Ag3Y3TeS8 [#166], conduction electrons
functional: HSE06 with spin–orbit coupling
Seebeck coefficient at 900 K (doping 1e+18 per cm³): -651 μV/K
Seebeck coefficient at 900 K (doping 1e+19 per cm³): -453 μV/K
Seebeck coefficient at 900 K (doping 1e+20 per cm³): -257 μV/K
Seebeck coefficient at 900 K (doping 1e+21 per cm³): -73 μV/K

Cu2BaSe2 [#139]
functional: GW (G0W0 from r2SCAN)
quasiparticle weight at valence top: 0.72
quasiparticle weight at conduction bottom: 0.78